| Compound | Symmetry | Method | Result |
|---|---|---|---|
| tetragonal Bi$_7$Ga$_{16}$TaS$_{32}$ | I4, No. 79 | r²SCANh | unit cell volume 2760 Å³; number of atoms in the cell 112 |
| tetragonal Zr$_3$Pt | I$\bar{4}$2m, No. 121 | r2SCAN | conventional cell volume (Z = 8) 673.0 Å³ |
| orthorhombic SrAuGe$_2$ | Cmcm, No. 63 | MACE-MPA-0 (machine-learned potential) | cell volume 380.3 Å³; number of formula units Z 4 |
| orthorhombic Nb$_2$WSi$_6$ | C222, No. 21 | HSE06 | volume of the conventional unit cell 252.4 Å³; number of formula units Z 2 |